DFT results

Q: What does PW91 give for a 2D sheet of ZrTe₂ [#164] (1 layer)?
A: The vacuum work function is 4.79 eV.